We ran PBE+D3(BJ) on Hg4SeTe3 (Fmm2) and found that its cell volume is 1047 Å³ and its number of formula units Z is 4.